We ran r²SCAN on sodium sulfate in Cmcm, No. 63 and found that its cell volume is 344.7 Å³ and its number of atoms in the cell is 28.
When Pt₄Co in I4/m, No. 87 is calculated with r²SCAN, the cell volume (Z = 2) is 146.7 Å³ and the volume per atom is 14.67 Å³.
We ran r2SCAN+U on Mn₃Ag₂O₈ in C2/m, No. 12 and found that its cell volume (26 atoms) is 292.8 Å³.
When Sn₃As₄ in P4̄3m, No. 215 is calculated with PBEsol+D3, the cell volume is 184.9 Å³, the number of atoms in the cell is 7 and the volume per atom is 26.41 Å³.
When CdHgSe2 in P3m1 is calculated with MACE-MPA-0+D3(BJ) (machine-learned potential), the cell volume is 117.3 Å³ and the number of atoms in the cell is 4.
When InGaB2As4 in P1 is calculated with SevenNet-0+D3(BJ) (machine-learned potential), the cell volume is 439.0 Å³ and the number of atoms in the cell is 24.
We ran SevenNet-l3i5 (machine-learned potential) on Pd₃Pt₂ in Immm, No. 71 and found that its cell volume (Z = 2) is 155.1 Å³ and its volume per atom is 15.51 Å³.
When Ga₃Fe₂Ti₃ in P6̄2m, No. 189 is calculated with SevenNet-l3i5 (machine-learned potential), the cell volume is 111.0 Å³, the number of formula units Z is 1 and the volume per atom is 13.87 Å³.